Computed values

r²SCAN run on strontium palladium platinum germanide Sr₂PdPtGe₆ (space group Amm2) finished: conventional cell volume (Z = 2) = 412.8 Å³
r²SCAN run on La2IrSi (space group Pmc21) finished: conventional cell volume = 201.1 Å³, number of formula units Z = 2
PET-OMat-S (machine-learned potential) run on cobalt palladium silicide Co₃PdSi₈ (space group C2/m) finished: conventional cell volume (24 atoms) = 325.7 Å³
MACE-MPA-0 (machine-learned potential) run on zinc lanthanum oxide ZnLa₂O₄ (space group I4/mmm) finished: conventional cell volume (Z = 2) = 196.6 Å³, volume per atom = 14.05 Å³
r2SCAN+rVV10 run on C₃H₃CsN₂O₃S (space group P2₁/c) finished: conventional cell volume (Z = 4) = 675.0 Å³
r²SCAN run on ZnSnBr6 (space group R-3) finished: conventional cell volume (hexagonal axes) = 675.8 Å³, number of formula units Z = 3, volume per atom = 28.16 Å³
r²SCAN run on KGaH₄ (potassium gallium hydride) (space group Pnma) finished: conventional cell volume = 355.2 Å³, number of formula units Z = 4, volume per atom = 14.80 Å³
GGA-PBE run on GaPO₄ (gallium phosphate) (space group C2/m) finished: conventional cell volume (24 atoms) = 251.5 Å³
PET-OMAD-S+D3(BJ) (machine-learned potential) run on CsCaBr₃ (cesium calcium bromide) (space group P6₃/mmc) finished: conventional cell volume = 334.6 Å³, number of atoms in the cell = 10
HSE run on MgAs₄O₈ (space group P1̄) (remark: doubtful: a label or description may not fit the structure that was computed) finished: conventional cell volume (13 atoms) = 199.6 Å³
GGA-PBEsol run on WMo2 (space group I4/mmm) finished: conventional cell volume (Z = 2) = 92.81 Å³
optB88-vdW run on L12-ordered CuAu₃ finished: conventional cell volume = 66.33 Å³, number of formula units Z = 1, volume per atom = 16.58 Å³
r²SCAN run on manganese gold zinc nitride Mn₄AuZnN₂ (space group Amm2) finished: conventional cell volume (16 atoms) = 197.6 Å³
GGA-PBEsol run on Na2GeS3 (space group Cmc21) finished: conventional cell volume (Z = 4) = 594.2 Å³
GGA-PBE run on Cs₂SrSn₄ intermetallic (space group I4/mcm) finished: conventional cell volume (Z = 4) = 1212 Å³
r2SCAN+rVV10 run on Ir₂Te₃Se₃ (space group P2₁) finished: conventional cell volume (32 atoms) = 730.6 Å³
GGA-PBEsol run on Pd₂AgAu intermetallic (space group P2/m) finished: conventional cell volume (4 atoms) = 62.38 Å³, volume per atom = 15.59 Å³
r²SCAN run on SrSn₃ intermetallic (space group Pm3̄m) finished: conventional cell volume = 113.8 Å³, number of atoms in the cell = 4
r2SCAN+rVV10 run on Zr₂RhCu intermetallic (space group P2₁/m) finished: conventional cell volume (8 atoms) = 141.8 Å³
MACE-MPA-0 (machine-learned potential) run on Cs4PtNiH4 (space group P4/mmm) finished: conventional cell volume = 274.7 Å³, number of atoms in the cell = 10
r²SCAN run on AlRhNiZn intermetallic (space group Imm2) finished: conventional cell volume (Z = 2) = 100.1 Å³
GAM run on strontium silver tantalum sulfide SrAgTaS₄ (space group P2₁/m) finished: conventional cell volume (Z = 2) = 387.2 Å³
r²SCAN run on Sr₂Pt₃Zn₄ intermetallic (space group Cmce) finished: conventional cell volume (Z = 4) = 689.4 Å³
r²SCAN run on Mg₃Bi₂ (magnesium bismuthide) (space group P4₂/nmc) finished: conventional cell volume = 1254 Å³, number of formula units Z = 8, volume per atom = 31.34 Å³
MACE-MPA-0 (machine-learned potential) run on Ni₄Si₃Ge (space group Pm) finished: conventional cell volume = 99.76 Å³, number of atoms in the cell = 8, volume per atom = 12.47 Å³
PET-MAD-S 1.6 (machine-learned potential) run on Ti2RuMoC4 (space group P2/m) finished: conventional cell volume = 80.44 Å³, number of formula units Z = 1, volume per atom = 10.05 Å³
HSE run on SrCaS2 (space group I41/amd) finished: conventional cell volume = 406.7 Å³, number of formula units Z = 4
vdW-DF2 run on ScIr₂Co intermetallic (space group P4/mmm) finished: conventional cell volume (4 atoms) = 62.50 Å³
r²SCAN run on KNiAu₃C₆N₆ (space group P312) finished: conventional cell volume = 308.5 Å³, number of formula units Z = 1
r2SCAN+U run on barium lutetium uranium oxide Ba₂LuUO₆ (space group Fm3̄m) finished: conventional cell volume (Z = 4) = 652.0 Å³
r²SCAN run on AgGaTe₂ (silver gallium telluride) (space group C2/m) finished: conventional cell volume = 198.1 Å³, number of atoms in the cell = 8, volume per atom = 24.77 Å³
revPBE run on calcium titanium oxide CaTi₂O₄ (space group Cmcm) finished: conventional cell volume (Z = 4) = 312.4 Å³